First-principles data

* Au$_5$Zn$_4$In (P4/mmm): r²SCAN energy above the ground-state hull 45 meV per atom, cohesion energy 2.74 eV per atom, DOS at E$_F$ 0.23 per eV per atom, unenhanced Sommerfeld coefficient γ 5.5 mJ/(mol K²), density 13.68 g/cc, E$_{form}$ (SOC) -0.200 eV per atom
* VMn$_5$Ru$_6$ (Cmmm): r²SCAN energy above the ground-state hull 0.0 meV per atom, cohesion energy 5.06 eV per atom, DOS at E$_F$ 0.54 per eV per atom, unenhanced Sommerfeld coefficient γ 15.1 mJ/(mol K²), density 9.60 g/cc
* Ba$_3$Mg$_2$PuO$_9$ (P$\bar{3}$m1): r²SCAN energy above the ground-state hull 49 meV per atom, cohesion energy 5.35 eV per atom, DOS at E$_F$ 0.15 per eV per atom, unenhanced Sommerfeld coefficient γ 5.2 mJ/(mol K²), density 6.61 g/cc, E$_{form}$ (SOC) -2.836 eV per atom
* Cu$_2$NiS$_3$ (Imm2): r²SCAN energy above the ground-state hull 22 meV per atom, cohesion energy 3.89 eV per atom, DOS at E$_F$ 0.69 per eV per atom, unenhanced Sommerfeld coefficient γ 9.78 mJ/(mol K²), density 4.61 g/cc
* ZrTi$_2$Au (P4$_2$/mmc): r²SCAN energy above the ground-state hull 52 meV per atom, cohesion energy 4.95 eV per atom, DOS at E$_F$ 0.84 per eV per atom, unenhanced Sommerfeld coefficient γ 7.88 mJ/(mol K²), density 8.81 g/cc, E$_{form}$ (SOC) -0.365 eV per atom
* MgZnGa (Amm2): r²SCAN energy above the ground-state hull 45 meV per atom, cohesion energy 2.12 eV per atom, DOS at E$_F$ 0.31 per eV per atom, unenhanced Sommerfeld coefficient γ 2.22 mJ/(mol K²), density 5.06 g/cc
* Sc$_2$Co$_3$Al$_9$ (Cmcm): r²SCAN energy above the ground-state hull 0.0 meV per atom, cohesion energy 4.44 eV per atom, DOS at E$_F$ 0.41 per eV per atom, unenhanced Sommerfeld coefficient γ 13.6 mJ/(mol K²), density 4.13 g/cc
* HfRhAu (P4/nmm): r²SCAN energy above the ground-state hull 53 meV per atom, cohesion energy 5.80 eV per atom, DOS at E$_F$ 0.51 per eV per atom, unenhanced Sommerfeld coefficient γ 3.60 mJ/(mol K²), density 15.27 g/cc, E$_{form}$ (SOC) -0.740 eV per atom
* YTiAs$_2$ (R$\bar{3}$m): r²SCAN energy above the ground-state hull 94 meV per atom, cohesion energy 4.98 eV per atom, DOS at E$_F$ 0.38 per eV per atom, unenhanced Sommerfeld coefficient γ 3.56 mJ/(mol K²), density 5.75 g/cc
* Sc3Ni4Ga2 (C2/m): r²SCAN energy above the ground-state hull 73 meV per atom, cohesion energy 4.60 eV per atom, DOS at E$_F$ 0.59 per eV per atom, unenhanced Sommerfeld coefficient γ 12.42 mJ/(mol K²), density 6.11 g/cc
* ZrTi$_2$Rh (P4/mmm): r²SCAN energy above the ground-state hull 106 meV per atom, cohesion energy 5.54 eV per atom, DOS at E$_F$ 1.04 per eV per atom, unenhanced Sommerfeld coefficient γ 9.80 mJ/(mol K²), density 6.99 g/cc
* tetragonal Ag1 N1 Sc3 (P4/mbm): r²SCAN energy above the ground-state hull 23 meV per atom, cohesion energy 4.95 eV per atom, DOS at E$_F$ 0.70 per eV per atom, unenhanced Sommerfeld coefficient γ 8.30 mJ/(mol K²), density 4.94 g/cc
* Ba2RhSn6 (P-3m1): r²SCAN energy above the ground-state hull 56 meV per atom, cohesion energy 3.77 eV per atom, DOS at E$_F$ 0.38 per eV per atom, unenhanced Sommerfeld coefficient γ 8.01 mJ/(mol K²), density 7.08 g/cc, E$_{form}$ (SOC) -0.543 eV per atom
* Rh$_2$IrGa$_8$ (C2/m): r²SCAN energy above the ground-state hull 65 meV per atom, cohesion energy 4.11 eV per atom, DOS at E$_F$ 0.30 per eV per atom, unenhanced Sommerfeld coefficient γ 7.7 mJ/(mol K²), density 9.17 g/cc, E$_{form}$ (SOC) -0.399 eV per atom
* Mg$_{14}$CoCrO$_{16}$ (Pmmm): r²SCAN+U energy above the ground-state hull 53 meV per atom, DOS at E$_F$ 0.05 per eV per atom, unenhanced Sommerfeld coefficient γ 3.8 mJ/(mol K²), density 3.93 g/cc
* Y$_2$Co$_2$Zn$_3$ (C2/m): r²SCAN energy above the ground-state hull 122 meV per atom, cohesion energy 3.37 eV per atom, DOS at E$_F$ 0.48 per eV per atom, unenhanced Sommerfeld coefficient γ 7.98 mJ/(mol K²), density 6.68 g/cc